{"formula": "tetragonal hafnium diarsenide", "sg": "P4/nmm", "xc": "r2SCAN", "states at the Fermi level per eV per atom of its element (Hf 5d)": 0.33, "states at the Fermi level per eV per atom of its element (As 4s)": 0.034, "states at the Fermi level per eV per atom of its element (As 4p)": 0.29}
{"formula": "tetragonal ordered Hf₀.₅Zr₂.₅In₂", "sg": "P4/mmm", "xc": "r2SCAN", "states at the Fermi level per eV per atom of its element (Hf 5d)": 0.51, "states at the Fermi level per eV per atom of its element (Zr 4d)": 0.97, "states at the Fermi level per eV per atom of its element (In 5s)": 0.023, "states at the Fermi level per eV per atom of its element (In 5p)": 0.24}
{"formula": "Sr2Pd4AuSb3", "sg": "P-4m2", "xc": "r2SCAN", "states at the Fermi level per eV per atom of its element (Sr 4d)": 0.35, "states at the Fermi level per eV per atom of its element (Pd 4d)": 0.31, "states at the Fermi level per eV per atom of its element (Au 5d)": 0.094, "states at the Fermi level per eV per atom of its element (Sb 5s)": 0.044, "states at the Fermi level per eV per atom of its element (Sb 5p)": 0.55}
{"formula": "triclinic In₂RhCoLa₆", "sg": "P1̄", "xc": "r2SCAN", "states at the Fermi level per eV per atom of its element (La 5d)": 0.82, "states at the Fermi level per eV per atom of its element (La 4f)": 0.11, "states at the Fermi level per eV per atom of its element (Co 3d)": 0.19, "states at the Fermi level per eV per atom of its element (Rh 4d)": 0.21, "states at the Fermi level per eV per atom of its element (In 5s)": 0.012, "states at the Fermi level per eV per atom of its element (In 5p)": 0.84}
{"formula": "orthorhombic NiZr₂C", "sg": "Cmcm", "xc": "r2SCAN", "states at the Fermi level per eV per atom of its element (Zr 4d)": 0.51, "states at the Fermi level per eV per atom of its element (Ni 3d)": 0.34, "states at the Fermi level per eV per atom of its element (C 2p)": 0.13}
{"formula": "tetragonal AuPdW", "sg": "P4/nmm", "xc": "r2SCAN", "states at the Fermi level per eV per atom of its element (W 5d)": 0.62, "states at the Fermi level per eV per atom of its element (Pd 4d)": 0.20, "states at the Fermi level per eV per atom of its element (Au 5d)": 0.10}
{"formula": "orthorhombic Bi₃Sc₄Se", "sg": "Cmmm", "xc": "r2SCAN+rVV10", "states at the Fermi level per eV per atom of its element (Sc 3d)": 0.56, "states at the Fermi level per eV per atom of its element (Bi 6s)": 0.002, "states at the Fermi level per eV per atom of its element (Bi 6p)": 0.076, "states at the Fermi level per eV per atom of its element (Se 4p)": 0.041}
{"formula": "La3Ir2", "sg": "R-3c", "xc": "r2SCAN", "states at the Fermi level per eV per atom of its element (La 5d)": 0.40, "states at the Fermi level per eV per atom of its element (La 4f)": 0.044, "states at the Fermi level per eV per atom of its element (Ir 5d)": 0.12}